Simulation summary

| Compound | Space group | Theory | Remark | Result |
|---|---|---|---|---|
| Cd2SbTe | P-6m2 | r2SCAN+rVV10 | - | unit cell volume 108.7 Å³; number of atoms in the cell 4 |
| CoGa2SSe3 | P1, triclinic | r²SCAN | not the ground state | unit cell volume (Z = 1) 161.3 Å³ |
| CdIn2O4 | P-42m | r²SCAN | - | unit cell volume (7 atoms) 122.1 Å³; volume per atom 17.44 Å³ |
| ilmenite-type magnesium metagermanate | R-3, rhombohedral | rigid-ion Morse (force field) | - | unit cell volume (hexagonal axes) 297.7 Å³; number of atoms in the cell 30 |
| NaInFe4O8 | F-43m, cubic | PBEsol | not the ground state | unit cell volume 637.0 Å³; number of formula units Z 4; volume per atom 11.38 Å³ |
| Pb2Si7C | R3m, rhombohedral | PBEsol | - | unit cell volume (hexagonal axes, 30 atoms) 637.9 Å³ |
| La3Tl3S3TeSe2 | Cm | MACE-MPA-0 (machine-learned potential) | - | unit cell volume (24 atoms) 778.8 Å³; volume per atom 32.45 Å³ |
| Cs2AgZn(SCN)5 | Pmn21 | r2SCAN+rVV10 | - | unit cell volume 817.4 Å³; number of formula units Z 2 |
| ZrTiGeS6 | P3m1, trigonal | r2SCAN+D3(BJ) | - | unit cell volume (Z = 1) 183.8 Å³; volume per atom 20.42 Å³ |
| HgInGaTe4 | I-4, tetragonal | r2SCAN+rVV10 | - | unit cell volume (14 atoms) 465.1 Å³ |
| Ba5Ag2N2 | C2/m, monoclinic | r2SCAN+rVV10 | - | unit cell volume 625.9 Å³; number of formula units Z 2 |
| MnRhP | P4/nmm, tetragonal | r2SCAN+rVV10 | - | unit cell volume 83.04 Å³; number of formula units Z 2 |
| CuZnNI | R3m | PET-OMat-S (machine-learned potential) | - | unit cell volume (hexagonal axes, Z = 3) 206.8 Å³ |
| MgCd2Br6 | C2/m, monoclinic | r2SCAN+rVV10 | - | unit cell volume (Z = 2) 506.3 Å³ |
| Co2Te | Cmcm, orthorhombic | r2SCAN+rVV10 | doubtful | unit cell volume 214.8 Å³; number of atoms in the cell 12 |
| SnPbSeTe | R3m, rhombohedral | rVV10 | - | unit cell volume (hexagonal axes) 384.8 Å³; number of atoms in the cell 12 |
| ReFe6Ge6 | P6/mmm, hexagonal | r²SCAN | - | unit cell volume (Z = 1) 176.0 Å³ |
| Pb2BiTaO6 | Fm-3m | PBE | - | unit cell volume (40 atoms) 635.9 Å³ |
| Ge4S2SeTe | C2/m | r²SCAN | - | unit cell volume 351.0 Å³; number of formula units Z 2 |
| ordered Sc0.8Al0.2N | I4/m, tetragonal | r²SCAN | - | unit cell volume 217.9 Å³; number of atoms in the cell 20; volume per atom 10.89 Å³ |
| zinc metasilicate | Imm2, orthorhombic | PBEsol | - | unit cell volume 175.4 Å³; number of atoms in the cell 20 |
| Nb2MoZn6 | I4/mmm, tetragonal | r²SCAN | - | unit cell volume 267.1 Å³; number of formula units Z 2 |
| NaIn3 | Pm-3m, cubic | MACE-MPA-0 (machine-learned potential) | - | unit cell volume 104.9 Å³; number of formula units Z 1 |
| indium antimonate | I4_1md, tetragonal | HSE06 | - | unit cell volume (Z = 4) 292.6 Å³ |
| MgZn6Se5Te2 | R3m | MACE-MPA-0 (machine-learned potential) | - | unit cell volume (hexagonal axes) 1093 Å³; number of atoms in the cell 42 |
| Hg2NpO4 | P-1, triclinic | r2SCAN+rVV10 | - | unit cell volume 115.5 Å³; number of atoms in the cell 7 |
| enargite Cu3AsS4 | - | r2SCAN+rVV10 | - | unit cell volume (Z = 2) 285.8 Å³ |
| AlGaN2 | P3m1, trigonal | PBEsol | - | unit cell volume 87.32 Å³; number of formula units Z 2; volume per atom 10.91 Å³ |
| Ti2Co2Pd2GaAl | P-4m2, tetragonal | PET-OMat-S (machine-learned potential) | - | unit cell volume 112.1 Å³; number of formula units Z 1 |
| hcp Mg | P63/mmc | vdW-DF3-opt2 | - | unit cell volume (2 atoms) 45.32 Å³; volume per atom 22.66 Å³ |
| C18H26N6O10 | P-1, triclinic | r2SCAN+rVV10 | - | unit cell volume 496.2 Å³; number of formula units Z 1; volume per atom 8.270 Å³ |
| Nb6CuAg3 | Amm2 | r²SCAN | - | unit cell volume 344.0 Å³; number of formula units Z 2; volume per atom 17.20 Å³ |